Q: What does r2SCAN+rVV10 give for monoclinic AgOs2O2Br6 [Cm]?
A: The number of 4d electrons per silver atom in filled states is 9.9, the centroid of the occupied Ag 4d PDOS (EF = 0) is -2.36 eV, the number of 5d electrons per osmium atom in filled states is 6.0, the centroid of the occupied Os 5d PDOS (EF = 0) is -3.52 eV, the number of 2p electrons per oxygen atom in filled states is 4.7 and the centroid of the occupied O 2p PDOS (EF = 0) is -5.90 eV.

Q: What does DFT (r2SCAN) give for orthorhombic ScNbB3 (scandium niobium boride) [Cmcm]?
A: The ⟨ε2^inter⟩ (800–2500 nm) is 19.

Task: estimate the hybrid DFT (HSE06) result for a Ru atom occupying an Al site in melt-quenched amorphous AlHfO (atomic ratio Al:Hf:O = 25:12.5:62.5) (⟨…⟩ over sites) (remark: this method missed its lab check; a learned potential made the glass; only 3 of 6 sites gave a value; often inside a band).
Answer: vertical level position in the gap measured from EV, charge change +2 to +3 -0.69 eV and E_CBM − ε_vert(+2→+3) 6.36 eV

Q: What does DFT (r2SCAN) give for SrCd2Ga2 [I4/mmm]?
A: The reflectivity (450 nm) is 54 %, the reflectivity (550 nm) is 53 %, the reflectivity (633 nm) is 45 % and the reflectivity (650 nm) is 44 %.

Task: estimate the DFT (r2SCAN) result for tetragonal intermetallic MnPt5Cu2 [I4/mmm].
Answer: electric field gradient Vzz at Mn -0.49 ×10²¹ V/m², asymmetry parameter η of the Mn EFG tensor 0.00, Mn quadrupolar coupling magnitude 3.87 MHz, highest pure quadrupole resonance frequency of manganese 1.16 MHz, electric field gradient Vzz at Cu -0.48 ×10²¹ V/m² and asymmetry parameter η of the Cu EFG tensor 0.00

Task: estimate the DFT (r2SCAN) result for TiIrSn [Pnma].
Answer: number of 3d electrons per titanium atom in filled states 2.9, centroid of the occupied Ti 3d PDOS (EF = 0) -2.16 eV, number of 5d electrons per iridium atom in filled states 8.1, centroid of the occupied Ir 5d PDOS (EF = 0) -3.35 eV, number of 5s electrons per tin atom in filled states 1.4 and centroid of the occupied Sn 5s PDOS (EF = 0) -8.54 eV

Task: estimate the r2SCAN+rVV10 result for TlSe-type InGaTe2 [I4/mcm].
Answer: Fermi-level DOS including spin-orbit effects 0.05 per eV per atom

Task: estimate the DFT (r2SCAN) result for tetragonal intermetallic LaHfPd6 [P4/mmm].
Answer: bare Drude plasma energy 3.63 eV, smallest principal Drude plasma energy ħω_p 3.34 eV, energy of the lowest-lying plasmon 9.91 eV, interband absorption edge 0.47 eV, solar absorptivity of the opaque material 50 % and luminous transmittance of a 10 nm thick film 12 %

Q: What does DFT (PBEsol) give for orthorhombic Mg4SSe2Te [C222]?
A: The calculated minimum vertical band gap is 2.241 eV.

Task: estimate the rev-vdW-DF2 result for Pa3C [Immm].
Answer: density ρ 14.02 g cm⁻³, energy relative to competing phases 107 meV per atom and density of states at the Fermi level 1.48 per eV per atom

Task: estimate the an estimate of Ce³⁺'s light (r2SCAN+U ΔSCF and a learned potential's force constants) result for rhombohedral Sr3Al2O6 (strontium aluminum oxide) [R-3].
Answer: estimated Ce³⁺ Stokes shift 0.38 eV and estimated PL linewidth of each Ce(III) doublet component at T = 300 K 245 meV

Task: estimate the DFT (PBEsol) result for hexagonal ScNi2Ge (scandium nickel germanide) [P63/mmc].
Answer: smallest principal value of the phonon-limited resistivity tensor at 300 K 11.44 μΩ-cm, resistivity anisotropy ρ_max/ρ_min 3.23, ρph(77 K) from Ziman's resistivity formula 2.06 μΩ-cm, temperature coefficient of resistivity (TCR) due to electron-phonon scattering at 300 K 0.369 % per K, Drude transport lifetime τtr at T = 300 K 14.9 fs and plasma frequency (PBEsol) 4.69 eV